CsRbLuGaO4 in I-4 was studied in HSE06, on the structure from r2SCANh, where its HSE06 electronic dielectric constant equals 2.96.